According to DFT (PBE), KMgBi (space group No. 129) has a volume of 35 Å³/atom.